Computed values

crystal & functional & remark & valence offset (film less substrate) [eV] & conduction offset (film less substrate) [eV] \\
\hline
film of BeS (100) (F4̄3m) on Ag₂SiS₃ (001) (P2₁/c) & r2SCAN+rVV10 with HSE06 band edges & - & 0.33 & 1.90 \\
F-43m CuI(110) on I-42d CdSnP2(110) & HSE & not checked against measurements & 0.23 & 1.57 \\
film of NdN (100) (Fm3̄m) on ScF₃ (100) (Pm3̄m) & r2SCAN+rVV10 with HSE06 band edges & 4f levels left out & 7.64 & -0.65 \\
Cm ScAl3N4(010) [wurtzite (11-20)] on Pnma LaInO3(110) & r2SCAN+rVV10 with HSE06 band edges & - & 1.06 & 1.75 \\
film of CdTe (110) (F4̄3m) on Na₂Se (110) (Fm3̄m) & r2SCAN+rVV10 with HSE06 band edges & - & 1.16 & -0.49 \\
film of MgF₂ (100) (P4₂/mnm) on Si₃N₄ (101̄0) (P6₃/m), lattice match 2 & r2SCAN+rVV10 with HSE06 band edges & - & -3.77 & 0.0678 \\
P-3m1 Sm2O2S(01-11) on P42/mnm SnO2(100) & r2SCAN+rVV10 with HSE06 band edges & 4f levels left out & 1.97 & 3.05 \\
P42/nmc HfO2(100) on F-43m CdSe(110) & r2SCAN+rVV10 with HSE06 band edges & - & -2.50 & 2.41 \\